Q: What does MS2 give for NiAs-type AuSn (+0.5% axial strain in the [0001] direction)?
A: The density of states within about 0.2 eV of the Fermi level is 0.328 states/eV per atom, the mean Fermi velocity is 11.57 10⁵ m/s, the energy relative to the unstrained cell is 0.383 meV/atom and the uniaxial stress, positive in tension is 0.755 GPa.

Q: What does PBEsol give for rhombohedral copper indium selenide CuInSe2 in R-3m (+3% (0001) biaxial strain)?
A: The density of states within about 0.2 eV of the Fermi level is 0.517 states/eV per atom, the mean Fermi velocity is 4.596 10⁵ m/s, the energy relative to the unstrained cell is 12.97 meV/atom and the mean in-plane stress, positive in tension is 3.357 GPa.

Task: estimate the r2SCAN result for a (11-20) thin film of tantalum nickel phosphide TaNi2P2 (~15 Å thick, indexed on the ordered crystal's axes).
Answer: density of states within about 0.2 eV of the Fermi level 0.522 states/eV per atom

Q: What does PBEsol give for trigonal Ga3BN2P2 in P3m1 (at 9 gigapascals)?
A: The density of states within about 0.2 eV of the Fermi level is 0.185 states/eV per atom.

Task: estimate the HSE06 result for tetragonal lanthanum scandium nitride LaSc3N4 in P4/mmm (at the lattice parameters of YSc3N4).
Answer: density of states within about 0.2 eV of the Fermi level 0.096 states/eV per atom

Q: What does MS1 give for orthorhombic Ba-La compound Ba3La in Cmmm (at the lattice parameters of Ba3Sr)?
A: The density of states within about 0.2 eV of the Fermi level is 1.690 states/eV per atom and the mean Fermi velocity is 1.974 10⁵ m/s.

Task: estimate the HSE06 result for tetragonal Mo-Ni-Zn compound MoNi2Zn in P4/mmm.
Answer: density of states within about 0.2 eV of the Fermi level 0.532 states/eV per atom, mean Fermi velocity 4.634 10⁵ m/s, shear modulus (Hill average) 101.2 GPa, Young's modulus (Hill average) 260.0 GPa, elastic constant C11 383.8 GPa and elastic constant C12 89.71 GPa

Q: What does rev-vdW-DF2 give for hexagonal indium aluminum antimonide InAlSb2 in P6_3mc (at the lattice parameters of GaAlSb2)?
A: The density of states within about 0.2 eV of the Fermi level is 0.386 states/eV per atom.

Q: What does PBEsol give for monoclinic titanium aluminum tantalum carbide TiAlTa2C4 in P2/m?
A: The density of states within about 0.2 eV of the Fermi level is 0.212 states/eV per atom, the shear modulus (Hill average) is 194.2 GPa, the Young's modulus (Hill average) is 474.0 GPa, the Poisson's ratio (Hill average) is 0.221, the longitudinal speed of sound in a polycrystal is 7.472 km/s and the transverse speed of sound in a polycrystal is 4.474 km/s.

Task: estimate the r²SCAN+SOC result for the (010) surface of Y3BiTe2 in C2/m (13.0 Å film).
Answer: density of states within about 0.2 eV of the Fermi level 0.629 states/eV per atom

Q: What does r2SCAN give for orthorhombic Ti-Mn-Fe-Pt compound TiMnFePt in Pmmm (uniaxial [001] strain of +2.4%, laterally clamped) (remark: doubtful)?
A: The density of states within about 0.2 eV of the Fermi level is 0.564 states/eV per atom, the mean Fermi velocity is 3.042 10⁵ m/s, the spin polarisation near the Fermi level is -72.93 %, the largest spin moment on one atom is 3.688 μB, the energy relative to the unstrained cell is 5.791 meV/atom and the uniaxial stress, positive in tension is 5.376 GPa.

Q: What does SCAN give for cubic Ru-Ga-Al compound Ru2GaAl in Fm-3m?
A: The density of states within about 0.2 eV of the Fermi level is 0.771 states/eV per atom and the mean Fermi velocity is 5.402 10⁵ m/s.

Task: estimate the HSE12s result for rhombohedral cadmium zinc arsenide CdZn2As2 in R-3m.
Answer: density of states within about 0.2 eV of the Fermi level 0.146 states/eV per atom

Task: estimate the r2SCAN result for cubic Ta-Cr compound TaCr2 in Fd-3m (+2.25% (111) biaxial strain).
Answer: density of states within about 0.2 eV of the Fermi level 0.871 states/eV per atom, energy relative to the unstrained cell 15.57 meV/atom and mean in-plane stress, positive in tension 7.921 GPa

Task: estimate the LDA result for tetragonal calcium zinc arsenide CaZn2As2 in P4/nmm (remark: doubtful).
Answer: density of states within about 0.2 eV of the Fermi level 0.254 states/eV per atom

Task: estimate the LDA result for VWGe in P4/nmm.
Answer: density of states within about 0.2 eV of the Fermi level 0.991 states/eV per atom